[PBE+D3(BJ)] MgP2S6Ti (No. 5), ultrathin sheet, 1L (remark: not the ground state): energy of cleavage = 0.34 J/m^2
[DFT (r2SCAN)] K2Sb2Si5O16 (P1): formation energy from the elements = -2.29 eV atom⁻¹
[revPBE] CrB-type BNi, (100)-plane biaxial strain: -3.6%: mean density of states in a window of roughly ±0.2 eV centred on EF = 0.308 states/eV per atom, avg. Fermi velocity vF = 4.217 10⁵ m/s
[DFT (r2SCAN)] RbBiS2 (C2/c): average volume per atom = 33.6 Å3/atom
[DFT-PBEsol] CrO6W (No. 51): ρ_calc = 5.053 g/cm^3, average distance from each atom to its closest neighbor = 1.732 angstrom, cell parameter a = 7.175 angstrom, b = 3.610 angstrom, c = 8.421 angstrom, mean interatomic distance between chromium and its 5 nearest neighbouring atoms = 1.757 angstrom
[r²SCAN+rVV10] Te2W (No. 164): formation energy from the elements = -0.08 eV atom⁻¹ [experimental value: Te2W (Pmn21): formation enthalpy = -38 kJ/mol (single crystal, 298.15 K, fluorine combustion calorimetry)]
[PW91] IrO2 (No. 136), (001) plane strained biaxially by +2.4%, remaining dimensions unchanged: mean density of states in a window of roughly ±0.2 eV centred on EF = 0.520 states/eV per atom
[DFT-PBEsol] zincblende GeSi, (001)-plane biaxial strain: +1%: computed Eg^dir = 1.423 eV
[SCAN] AgAlSSe (No. 9): computed Eg^dir = 2.038 eV
[HSE06 under pressure (with r²SCAN+rVV10's cells and pressures)] AlBa2ScTe5 (No. 36): dE_g/d ln V of the lowest direct gap (HSE06) = 2.99 eV
[LDA+U] Hf2O9Pb3Ti (No. 6) (remark: doubtful): hole effective mass (harmonic mean over directions) = 0.505 m_e
[DFT-PBEsol] Cd2SSe (P-4m2), -2.4% biaxial strain in the (001) plane: cell parameter a = 4.113 angstrom, c = 6.165 angstrom, ρ_calc = 5.346 g/cm^3, average distance from each atom to its closest neighbor = 2.549 angstrom, distance from cadmium to the closest atom in its first coordination shell = 2.528 angstrom, maximum first-shell bond length around cadmium = 2.614 angstrom